Sc3RhIn3Ge2 (P-62m) by r2SCAN meta-GGA → optical absorption per unit volume of a small spherical particle in water between 400 and 700 nm 9.5 μm²/μm³, optical absorption per unit volume of a small spherical particle in water between 700 and 1350 nm 3.7 μm²/μm³
orthorhombic GdAu (Cmcm) by r2SCAN meta-GGA → optical absorption per unit volume of a small spherical particle in water between 400 and 700 nm 30 μm²/μm³, optical absorption per unit volume of a small spherical particle in water between 700 and 1350 nm 5.5 μm²/μm³